First-principles data

r2SCAN+rVV10 predicts that ZrRhSb (space group F-43m) has a conventional cell volume of 247.9 Å³, a number of atoms in the cell of 12 and a volume per atom of 20.66 Å³.
r2SCAN+D3(BJ) predicts that C6H12N2O4 (space group P-1) has a conventional cell volume of 188.6 Å³ and a number of formula units Z of 1.
DFT-r2SCAN gives ScPb (space group I4₁/amd) a conventional cell volume of 193.9 Å³ and a number of formula units Z of 4.
DFT-r2SCAN predicts that Ag₆Re₂O₈TeSe (space group P2₁) has a conventional cell volume of 710.3 Å³, a number of atoms in the cell of 36 and a volume per atom of 19.73 Å³.
MACE-MPA-0 (machine-learned potential) gives Sc₄Ta₃NbO₁₆ (space group C2) a conventional cell volume of 575.9 Å³ and a number of atoms in the cell of 48.
MACE-MPA-0 (machine-learned potential) predicts that Cs₂TaOCl₅ (space group I4mm) has a conventional cell volume (18 atoms) of 588.2 Å³.
SevenNet-l3i5+D3(BJ) (machine-learned potential) predicts that SbAlSe₂Te (space group R3m) has a conventional cell volume (hexagonal axes) of 373.4 Å³ and a number of atoms in the cell of 15.
r2SCAN+rVV10 gives hillite (Ca₂Zn(PO₄)₂·2H₂O) a conventional cell volume (19 atoms) of 182.6 Å³ and a volume per atom of 9.610 Å³.
DFT-PBEsol gives ScAgS2 (space group R3m) a conventional cell volume (hexagonal axes) of 240.7 Å³ and a number of atoms in the cell of 12.
DFT-PBEsol predicts that Na₃WO₄Cl (space group P4/nmm) has a conventional cell volume (18 atoms) of 298.8 Å³ and a volume per atom of 16.60 Å³.
DFT-r2SCAN gives Ni₃In₂S₂ (space group R-3m) a conventional cell volume (hexagonal axes) of 337.5 Å³ and a number of formula units Z of 3.
r2SCAN+rVV10 predicts that NaGeBr₃ (space group Cc) has a conventional cell volume of 563.4 Å³ and a number of formula units Z of 4.
DFT-PBEsol predicts that Ba₅BiIr₄O₁₈ (space group P1) has a conventional cell volume (28 atoms) of 438.5 Å³.
DFT-r2SCAN gives La₃RhPd₂InSn₂ (space group Amm2) a conventional cell volume (Z = 2) of 428.0 Å³.
DFT-r2SCAN predicts that La₂RhPd₃P₄ (space group P-4m2) has a conventional cell volume (Z = 1) of 177.7 Å³.
r2SCAN+U predicts that WMoI2Br4 (space group C2) has a conventional cell volume (16 atoms) of 571.5 Å³.